## orthorhombic NaCuZrSe$_3$ (Pnma, orthorhombic)
r2SCAN meta-GGA results
volume of the unit cell (Z = 4): 540.5 Å³

## orthorhombic AlI$_2$Cl$_5$ (Pmn2$_1$, orthorhombic)
r²SCAN+rVV10 results
volume of the unit cell: 549.6 Å³
number of formula units Z: 2
volume per atom: 34.35 Å³

## tetragonal Cd$_3$SeTe$_2$ (P$\bar{4}$m2, tetragonal)
DFT (PBEsol) results
volume of the unit cell: 384.7 Å³
number of atoms in the cell: 12

## cubic Rh$_2$AgGe (Pm$\bar{3}$m, cubic)
r2SCAN meta-GGA results
volume of the unit cell (Z = 4): 234.0 Å³